Simulation summary

| crystal | space group | theory | remark | result |
|---|---|---|---|---|
| ordered Hf0.5Ti0.5Nb | F-43m, No. 216 | r²SCAN | - | maximum local magnetic moment 1.12 μB; magnetization 0.23 T; absolute value of the spin polarization at E_F 32 %; E(lowest non-FM order) − E(FM) 75 meV per magnetic atom |
| BaCuSi2O6 (Chinese purple) | I4/mmm, No. 139 | HSE | - | maximum local magnetic moment 0.74 μB; magnetization 0.00 T; E(lowest non-FM order) − E(FM) -3 meV per magnetic atom |
| MnSnO4 | I41md, No. 109 | r2SCAN+U | - | maximum local magnetic moment 2.62 μB; magnetization 0.00 T; E(lowest non-FM order) − E(FM) -7 meV per magnetic atom |
| CoZn | R-3m | r²SCAN | - | maximum local magnetic moment 1.87 μB; magnetization 0.85 T; absolute value of the spin polarization at E_F 65 %; E(lowest non-FM order) − E(FM) 5 meV per magnetic atom |
| Ti8O15 | P-1 | r²SCAN | the magnetic order is undecided | maximum local magnetic moment 0.31 μB; magnetization 0.05 T; absolute value of the spin polarization at E_F 89 %; E(lowest non-FM order) − E(FM) -2 meV per magnetic atom |
| YGa | Cmcm | r²SCAN | - | maximum local magnetic moment 0.10 μB; magnetization 0.06 T; absolute value of the spin polarization at E_F 42 %; E(lowest non-FM order) − E(FM) 11 meV per magnetic atom |
| FeCoNiGa | F-43m | r²SCAN | - | maximum local magnetic moment 3.14 μB; magnetization 1.34 T; absolute value of the spin polarization at E_F 37 %; E(lowest non-FM order) − E(FM) 95 meV per magnetic atom |
| Cr2O(PO4) | C2/c, No. 15 | r2SCAN+U | - | maximum local magnetic moment 3.05 μB; magnetization 0.00 T; E(lowest non-FM order) − E(FM) -96 meV per magnetic atom |
| MnTiO4 | Cmmm, No. 65 | r2SCAN+U | - | maximum local magnetic moment 2.61 μB; magnetization 0.00 T; E(lowest non-FM order) − E(FM) -5.9 meV per magnetic atom |
| VFe2B4 | Immm, No. 71 | r²SCAN | - | maximum local magnetic moment 2.15 μB; magnetization 0.00 T; absolute value of the spin polarization at E_F 0.00 %; E(lowest non-FM order) − E(FM) -21.3 meV per magnetic atom |
| Fe3Pd | Fm-3m, No. 225 | r²SCAN | - | maximum local magnetic moment 3.17 μB; magnetization 2.08 T; absolute value of the spin polarization at E_F 57 %; E(lowest non-FM order) − E(FM) 172 meV per magnetic atom |
| RhRu2O6 | C2/m, No. 12 | r²SCAN | - | maximum local magnetic moment 0.72 μB; magnetization 0.00 T; absolute value of the spin polarization at E_F 0.00 %; E(lowest non-FM order) − E(FM) -21 meV per magnetic atom |
| Li7W5O16 | Cm | r²SCAN | the magnetic order is undecided | maximum local magnetic moment 0.16 μB; magnetization 0.04 T; absolute value of the spin polarization at E_F 13 %; E(lowest non-FM order) − E(FM) -1 meV per magnetic atom |
| CrAgAl2 | P4/nmm, No. 129 | r²SCAN | - | maximum local magnetic moment 3.34 μB; magnetization 0.00 T; absolute value of the spin polarization at E_F 0.00 %; E(lowest non-FM order) − E(FM) -14 meV per magnetic atom |
| SrTaSO7 | P-1, No. 2 | r²SCAN | - | maximum local magnetic moment 0.56 μB; magnetization 0.00 T; E(lowest non-FM order) − E(FM) -14 meV per magnetic atom |
| CuV(PO4)2 | P-1, No. 2 | r2SCAN+U | - | maximum local magnetic moment 0.81 μB; magnetization 0.00 T; E(lowest non-FM order) − E(FM) -19 meV per magnetic atom |
| Y3ZrF | Pm-3m | r2SCAN+rVV10 | - | maximum local magnetic moment 0.61 μB; magnetization 0.00 T; absolute value of the spin polarization at E_F 0.00 %; E(lowest non-FM order) − E(FM) -12 meV per magnetic atom |
| MgTiVO4 | P4122, No. 91 | r2SCAN+U | - | maximum local magnetic moment 2.04 μB; magnetization 0.00 T; E(lowest non-FM order) − E(FM) -101 meV per magnetic atom |
| AuCrF3 | C2/m, No. 12 | r2SCAN+U | - | maximum local magnetic moment 2.41 μB; magnetization 0.00 T; absolute value of the spin polarization at E_F 0.00 % |
| V3(PO4)2 (vanadium(II) phosphate) | Cmce, No. 64 | r2SCAN+U | - | maximum local magnetic moment 2.19 μB; magnetization 0.00 T; E(lowest non-FM order) − E(FM) -207 meV per magnetic atom |
| MnO(PO4) | Pnma | r2SCAN+U | - | maximum local magnetic moment 2.40 μB; magnetization 0.00 T; E(lowest non-FM order) − E(FM) -8 meV per magnetic atom |
| NiSbO4 | I41md, No. 109 | r²SCAN | - | maximum local magnetic moment 1.02 μB; magnetization 0.18 T; absolute value of the spin polarization at E_F 100 %; E(lowest non-FM order) − E(FM) 48 meV per magnetic atom |
| LuZr5Ge4 | P4/m, No. 83 | r²SCAN | the magnetic order is undecided | maximum local magnetic moment 0.10 μB; magnetization 0.05 T; absolute value of the spin polarization at E_F 11 %; E(lowest non-FM order) − E(FM) 2 meV per magnetic atom |
| LiFe3Ni3SiP3 | P-6m2, No. 187 | r²SCAN | the magnetic order is undecided | maximum local magnetic moment 1.75 μB; magnetization 0.15 T; absolute value of the spin polarization at E_F 11 %; E(lowest non-FM order) − E(FM) -62 meV per magnetic atom |
| CeNiBC | P4/nmm | r²SCAN | the magnetic order is undecided | maximum local magnetic moment 0.27 μB; magnetization 0.09 T; absolute value of the spin polarization at E_F 52 %; E(lowest non-FM order) − E(FM) 2 meV per magnetic atom |
| layered perovskite Sr2RuO4 | I4/mmm | r²SCAN | the magnetic order is undecided | maximum local magnetic moment 1.09 μB; magnetization 0.24 T; absolute value of the spin polarization at E_F 99 %; E(lowest non-FM order) − E(FM) 2 meV per magnetic atom |
| Ti4CrMnInAl | Pmm2 | r²SCAN | - | maximum local magnetic moment 3.63 μB; magnetization 0.07 T; absolute value of the spin polarization at E_F 74 % |
| Sr7Ga16CrTe16Se16 | P2, No. 3 | HSEsol | the magnetic order is undecided | maximum local magnetic moment 3.66 μB; magnetization 0.03 T |
| BaSrZrNbO6 | P4mm | r²SCAN | - | maximum local magnetic moment 0.25 μB; magnetization 0.00 T; absolute value of the spin polarization at E_F 0.00 %; E(lowest non-FM order) − E(FM) -14 meV per magnetic atom |
| Fe2Se3 | Cmc21 | r²SCAN | - | maximum local magnetic moment 3.40 μB; magnetization 0.00 T; E(lowest non-FM order) − E(FM) -506 meV per magnetic atom |
| NbVS3 | P-3 | r2SCAN+rVV10 | - | maximum local magnetic moment 1.77 μB; magnetization 0.00 T; absolute value of the spin polarization at E_F 0.00 %; E(lowest non-FM order) − E(FM) -51 meV per magnetic atom |
| Cu2SiO5 | P-1 | r²SCAN | - | maximum local magnetic moment 0.62 μB; magnetization 0.00 T |